Computed values

SCAN+rVV10 run on YAg2Si2 (I4/mmm) finished: cell volume = 179.4 Å³, number of atoms in the cell = 10
GGA-PBEsol run on LaAgSb2 (P4/nmm) finished: cell volume = 204.0 Å³, number of atoms in the cell = 8